Calculated properties

Crystal	Symmetry	System	Functional	Remark	Result
CaAuIn₆	P4/mmm	-	r²SCAN	-	interband ε_2 at 3 eV 12; interband ε_2 at 5 eV 2.8
Ta₄VMo	P4/mmm	-	r²SCAN	-	ħω_p 5.00 eV; rms electron group velocity at E_F 3.91 ×10⁵ m/s; ρ·λ 8.44 ×10⁻¹⁶ Ω m²; smallest principal plasma frequency 3.43 eV; largest principal plasma frequency 5.62 eV; resistivity–mean free path product along the best axis 6.74 ×10⁻¹⁶ Ω m²
AgAuGa2O4	P-6m2	at 600 K	r²SCAN	-	κ_L 8.4 W/m-K; isotopically pure lattice thermal conductivity 8.4 W/m-K; polycrystalline lattice thermal conductivity (100 nm grain size) 6.4 W/m-K; phonon thermal diffusivity D_ph 2.6 mm²/s; heat capacity at constant volume (C_v) 3.24 MJ/(m³ K); heat-capacity-weighted mean anharmonic linewidth relative to frequency (%) 3.5
B₄P₃As(112̄0) surface	P3m1	4.8-Å-thick slab	HSE06	-	calculated band-gap energy 0.89 eV
half-Heusler NbRuSb	F4̄3m	Nb vacancy, defect formation energy minimized over growth conditions	r2SCAN with HSE06 band edges	-	formation energy at the VBM for charge state -3 4.53 eV
MgGa2SnN4	I-42m	-	r2SCAN with spin–orbit coupling	-	Seebeck coefficient at zero doping and T = 900 K -651 μV K⁻¹
ordered Mg₀.₇₅Zn₀.₂₅O	Cm	-	r²SCAN	-	mean static relative permittivity ε_s 6.3; average polar optical phonon energy ħω_po 82 meV; mean energy of the phonon modes ⟨E_ph⟩ 48 meV
ScZrPd₂	Cmcm	-	r²SCAN	-	reflectance dip wavelength 390 nm; R at the reflectance dip 33 %
Cs₂PtBr₄Cl₂	I4/mmm	-	r2SCAN+rVV10	-	calculated E_g (direct) 1.53 eV; calculated fundamental gap including spin–orbit effects 1.37 eV
SrHg₄F₁₀	I4/m	-	r²SCAN	-	calculated band-gap energy 2.14 eV
SrInF₅	C2/c	-	r²SCAN	-	average Bader charge of Sr 1.75 e; average Bader charge of In 2.22 e; average Bader charge of F -0.79 e
titanite-type CaGe₂O₅	C2/c	Ca self-interstitial, defect formation energy minimized over growth conditions	r2SCAN with HSE06 band edges	further charges may be stable	formation energy at the VBM for charge state 0 6.56 eV
ErSb/SiGe(001) metal-semiconductor junction	-	-	r²SCAN	-	interface energy 1.07 J m⁻²
CaLa₂Y₂	P4/mbm	-	r²SCAN	-	η of the EFG at Y 0.43
BiTa3(PO4)6	R3	-	r²SCAN	signs depend on the cell's orientation	SHG tensor component d33 -0.98 pm/V; SHG tensor component d11 -0.68 pm/V; SHG tensor component d22 0.44 pm/V; SHG tensor component d31 0.42 pm/V
Sr₄Al₆O₁₂Te sodalite	-	-	GW (G0W0@r2SCAN)	-	calculated band-gap energy 4.99 eV
RbBSe₃	P2₁/c	Se-site S, site multiplicity 4, Wyckoff letter e, coordinates 0.04 0.69 0.86	r2SCAN+rVV10 with HSE06 band edges	further charges may be stable	unpaired electron number in the q = +1 state 1; unpaired electron number in the q = 0 state 0.00
wurtzite zinc monoxide	P6₃mc	Zn-site Ag next to O-site N	HSE06	-	metastable charge-state transition level (1+/2+) referenced to the VBM 1.29 eV; metastable charge-state transition level (1+/2+) under the CBM 1.24 eV; metastable charge-state transition level (0/1+) referenced to the VBM 0.62 eV; metastable charge-state transition level (0/1+) under the CBM 1.92 eV
Mg₂CoSn	P6₃/mmc	-	PBEsol	-	atomic volume 17.9 Å3/atom
thallium lead triiodide (TlPbI₃)	Cmcm	-	r2SCAN+rVV10 shifted to the HSE06 gap	-	a-axis refractive index at 589 nm 2.78; b-axis refractive index at 589 nm 2.69; real part of the refractive index for E ∥ c at 589 nm 2.67
glassy germanium-tellurium-selenium (34 at.% Ge, 35 at.% Te and 31 at.% Se)	-	-	r2SCAN+rVV10	a learned potential made the glass; this method failed its lab check; its conductivities tend to be low	κ_AF(100 K) 0.127 W/m-K; κ_AF(150 K) 0.133 W/m-K; κ_AF(200 K) 0.136 W/m-K; κ_AF(250 K) 0.137 W/m-K; κ_AF(400 K) 0.139 W/m-K; κ_AF(500 K) 0.139 W/m-K
ordered TiFeRhIn₀.₅Ga₀.₅	P4̄m2	-	r²SCAN	-	Neel temperature 538 K; mean-field critical temperature 654 K; Weiss temperature θ_W -377 K; magnon band width 252 meV; highest magnon speed 68 km/s
InSbTe₂	P4/mmm	-	r²SCAN	-	atomic volume 30.9 Å3/atom
LaNiPdSbAs	P4/nmm	-	r²SCAN	-	absorptive part ε_2 of the interband dielectric function averaged from 800 to 2500 nm 32
Ca(VO)₂(PO₄)₂	Fdd2	-	HSE06	-	calculated E_g (direct) 3.29 eV
scandium nickel borocarbide (ScNi₂B₂C)	I4/mmm	spin-orbit: if heavy	anisotropic Eliashberg theory in r2SCAN	-	superconducting transition temperature from anisotropic Eliashberg theory in r2SCAN, including any correction for spin-orbit coupling 24.2 K
double perovskite La₂ZnRhO₆(010) surface	-	5.7-Å-thick slab	r²SCAN	-	surface electron affinity 4.77 eV
Mg4Te3Se	P-4m2	(001) surface, ending in half a plane of Mg over Te, Mg, Te, Mg and Te, from the bulk band edges	r2SCAN+rVV10	-	surface electron affinity 4.50 eV
NiPuBr₆	C2/m	-	r2SCAN+U+rVV10	-	net spin moment 0.00 μB per atom
ordered Mg₀.₇₅Zn₀.₂₅Se	P4̄3m	temperature: 900, bands: hse06, doping: 19	r2SCAN's bands fitted to HSE06's (with spin-orbit coupling)	-	E_g used (HSE06+SOC, < 0 for band overlap) 3.11 eV
Fm-3m MgO(100) on R-3m Ba2PCl(10-14)	-	-	r2SCAN+rVV10 with HSE06 band edges	-	VBO (MgO relative to Ba₂PCl) -2.56 eV; CBO (MgO relative to Ba₂PCl) 2.31 eV
diboron trioxide-II	-	interstitial Cu atom	r2SCAN with HSE06 band edges	further charges may be stable	charge-state transition level (1+/2+) referenced to the VBM 2.21 eV; charge-state transition level (1+/2+) under the CBM 8.43 eV; charge-state transition level (1-/1+) referenced to the VBM 6.79 eV; charge-state transition level (1-/1+) under the CBM 3.85 eV